{"compound": "PdNiGe2", "space_group": "Pmn21", "method": "DFT-PBEsol", "cell volume (8 atoms) [Å³]": 116.5, "volume per atom [Å³]": 14.56}
{"compound": "Hf2Ni3Si4", "space_group": "Cmce", "method": "optB88-vdW", "conventional cell volume (Z = 4) [Å³]": 491.4, "volume per atom [Å³]": 13.65}
{"compound": "CoZn", "space_group": "Pm-3m", "method": "DFT-PBE", "volume of the conventional unit cell [Å³]": 23.86, "number of formula units Z": 1}
{"compound": "NbTaRuC", "space_group": "P-6m2", "method": "DFT (LDA)", "volume of the conventional unit cell [Å³]": 106.5, "number of formula units Z": 2}
{"compound": "LaIn3", "space_group": "Pm-3m", "method": "DFT (r2SCAN)", "unit-cell volume (Z = 1) [Å³]": 108.4}
{"compound": "RhIr2Te4Se2", "space_group": "C2/m", "method": "DFT-PBEsol", "unit cell volume [Å³]": 395.5, "number of formula units Z": 2, "volume per atom [Å³]": 21.97}
{"compound": "Ti3CTe3", "space_group": "P21/m", "method": "DFT (r2SCAN)", "unit cell volume [Å³]": 297.2, "number of atoms in the cell": 14, "volume per atom [Å³]": 21.23}
{"compound": "VReIr", "space_group": "Pnma", "method": "DFT (r2SCAN)", "unit cell volume (12 atoms) [Å³]": 169.4}